Computed values

## β-In0.25Ga1.75O3/β-Al0.75In0.5Ga0.75O3 on β-In0.25Ga1.75O3(−201)
a dielectric-dependent hybrid + spin-orbit coupling results
remark: this method failed a lab check: barrier for holes
valence-band edge of β-In₀.₂₅Ga₁.₇₅O₃ above that of β-Al₀.₇₅In₀.₅Ga₀.₇₅O₃: -0.114 eV

## orthorhombic Ca₂Pb in Pnma, Pb vacancy, defect formation energy minimized over growth conditions
r2SCAN with HSE06 band edges results
defect formation energy at the valence band maximum (q = +2): 0.70 eV
defect formation energy at the valence band maximum (q = +1): 0.58 eV
defect formation energy at the valence band maximum (q = 0): 0.79 eV
defect formation energy at the valence band maximum (q = -2): 2.43 eV

## tetragonal Rb₄NpSe₅ in I4
HSE06 results
calculated band gap: 0.38 eV

## tetragonal Ti₅TaSb₂ in P-4m2, -1% axial strain in the [001] direction
MACE-MPA-0 (machine-learned potential) results
atomic volume: 17.5 Å3/atom